MoNb2B2 (P4/mbm, no. 127)
functional: r²SCAN
product of λ and the phonons' mean square energy in r2SCAN, with any correction for spin-orbit coupling: 343 meV²
logarithmic mean energy of the phonons that couple in r2SCAN, with any correction for spin-orbit coupling: 31.3 meV